According to r²SCAN+rVV10, Co2Nb in P4/mmm has a cell volume of 79.02 Å³ and a number of atoms in the cell of 6.
At the PBE level, Ge2N8Si3Zr in C2/m shows a cell volume of 281.0 Å³, a number of atoms in the cell of 28 and a volume per atom of 10.04 Å³.
At the r2SCAN level, BaNiSn3 in I4mm shows a cell volume (10 atoms) of 256.3 Å³.
According to PBEsol, Ni7Cu2 in P-31m has a cell volume of 95.03 Å³, a number of atoms in the cell of 9 and a volume per atom of 10.56 Å³.